Simulation summary

rev-vdW-DF2 run on Ga2NP [P-6m2, no. 187] finished: unit cell volume (Z = 1) = 81.08 Å³
rev-vdW-DF2 run on AgHS [Aem2, no. 39] finished: cell volume (12 atoms) = 221.6 Å³, volume per atom = 18.47 Å³
DFT-r2SCAN run on NaV3S6 [P-1, no. 2] finished: unit cell volume = 203.8 Å³, number of formula units Z = 1
PET-OMAD-S (machine-learned potential) run on PdB3P3 [Amm2, no. 38] finished: unit cell volume (14 atoms) = 221.0 Å³, volume per atom = 15.79 Å³
DFT-PBEsol run on RhPd2Ni [Pmm2] finished: unit cell volume = 53.53 Å³, number of atoms in the cell = 4
DFT-r2SCAN run on BaCaZn2Pb2 [P-3m1, no. 164] finished: volume of the unit cell = 171.8 Å³, number of formula units Z = 1, volume per atom = 28.64 Å³
HSE06+D3(BJ) run on Sb4Se4TeS [P2/m, no. 10] finished: conventional cell volume (10 atoms) = 257.0 Å³
DFT-HSE06 run on C40 NbSi2 [P6222] finished: unit cell volume = 129.8 Å³, number of atoms in the cell = 9
r²SCAN+rVV10 run on Hg8S [P-62m, no. 189] finished: volume of the conventional unit cell (Z = 1) = 219.7 Å³
DFT-PBE run on TiSi (titanium monosilicide) [Fm-3m, no. 225] finished: unit cell volume = 132.1 Å³, number of atoms in the cell = 8
DFT-PBEsol run on YHfNbO6 [P-31c, no. 163] finished: unit cell volume = 233.7 Å³, number of formula units Z = 2
PET-OMAD-S+D3(BJ) (machine-learned potential) run on Ga2B3P5 [Imm2] finished: volume of the unit cell = 282.8 Å³, number of atoms in the cell = 20